{"formula": "Ba-Sr-Mg compound Ba3SrMg8", "sg": "R3m, No. 160", "xc": "r2SCAN", "reflectance (λ = 450 nm) [%]": 54, "reflectance (λ = 550 nm) [%]": 63, "reflectance (λ = 633 nm) [%]": 74, "reflectance (λ = 650 nm) [%]": 75}
{"formula": "calcium magnesium antimonide (Ca3Mg2Sb4)", "sg": "C2/m, No. 12", "xc": "r²SCAN+rVV10", "minimum Mg–Sb interatomic distance [Å]": 2.83, "Sb–Sb nearest-neighbor distance [Å]": 2.87, "minimum Ca–Sb interatomic distance [Å]": 3.17}
{"formula": "orthorhombic Ag2SO4", "sg": "Fddd", "xc": "r2SCAN", "remark": "without LO-TO splitting", "highest optical phonon frequency at Γ [cm⁻¹]": 1082}
{"formula": "potassium indium selenide (KInSe)", "sg": "Cmcm, No. 63", "xc": "r²SCAN+rVV10", "E above hull [meV/atom]": 0.0, "cohesion energy [eV/atom]": 3.07, "density ρ [g/cm³]": 4.18}
{"formula": "Li4YPu3S8", "sg": "R-3m", "xc": "r²SCAN shifted to the HSE06 gap", "calculated absorption onset energy minus bandgap [eV]": 0.10, "direct optical absorption coefficient α at λ = 589 nm [per μm]": 0.00, "ideal solar cell efficiency for a 0.5 μm thick absorber with direct absorption only [%]": 18.9}
{"formula": "Cu2Fe3V(PO4)6", "sg": "P1, No. 1", "xc": "r²SCAN+U", "C44 [GPa]": 58.6, "C55 [GPa]": 50.4, "C66 [GPa]": 53.8, "C14 [GPa]": 3.7, "C15 [GPa]": 4.6, "C16 [GPa]": -0.2}
{"formula": "nickel silicide (Ni5Si3)", "sg": "Pbam, No. 55", "xc": "r2SCAN", "density ρ [g/cm³]": 7.36, "cohesion energy [eV/atom]": 5.11, "density of states at the Fermi level [per eV per atom]": 0.514}
{"formula": "Nb-Cu-Ag compound NbCuAg", "sg": "Cmme, No. 67", "xc": "r2SCAN", "net magnetic moment μ [μB per atom]": 0.00}